Tl2SeOF4 [Cmcm] was studied in r²SCAN+rVV10, where its hole mass (along c) equals 0.63 m_e, its hole mass (along a) equals 1.3 m_e and its hole mass (along b) equals 4.8 m_e. Within DFT-r2SCAN, ordered Hf0.5Zr0.5Pd [P4/mmm] is found to have a resistivity times mean free path along worst axis of 6.83 ×10⁻¹⁶ Ω m².